We ran r²SCAN on chalcopyrite CdGeP2 (I-42d) and found that its conduction band edge slope dE_c/dT at 300 K with fixed lattice parameters is -0.18 meV/K, its fixed-lattice zero-point renormalisation of the conduction band edge is -29 meV and its fixed-lattice ΔE_CBM(300 K) is -66 meV.
When BaCa2MgSi2O8 (P-3) is calculated with r²SCAN, the conduction band edge slope dE_c/dT at 300 K with fixed lattice parameters is -0.50 meV/K, the fixed-lattice zero-point renormalisation of the conduction band edge is -239 meV and the fixed-lattice ΔE_CBM(300 K) is -321 meV.
When Ca5Al2Sb6 (Pbam) is calculated with r²SCAN, the VBM shift per unit temperature at 300 K excluding lattice expansion is 0.02 meV/K, the zero-point renormalization of the valence band maximum at fixed lattice parameters is 16 meV and the valence band edge shift at 300 K (fixed lattice) is 19 meV.
When 3R-MoTe2 is calculated with r²SCAN, the VBM shift per unit temperature at 300 K excluding lattice expansion is 0.05 meV/K, the zero-point renormalization of the valence band maximum at fixed lattice parameters is 8 meV and the valence band edge shift at 300 K (fixed lattice) is 19 meV.
We ran r²SCAN on LiGe2N3 (Cmc21) and found that its VBM shift per unit temperature at 300 K excluding lattice expansion is 0.38 meV/K, its zero-point renormalization of the valence band maximum at fixed lattice parameters is 209 meV and its valence band edge shift at 300 K (fixed lattice) is 265 meV.
When SrTiO3 (P21/m) is calculated with r²SCAN, the VBM shift per unit temperature at 300 K excluding lattice expansion is 0.51 meV/K, the zero-point renormalization of the valence band maximum at fixed lattice parameters is 337 meV and the valence band edge shift at 300 K (fixed lattice) is 423 meV.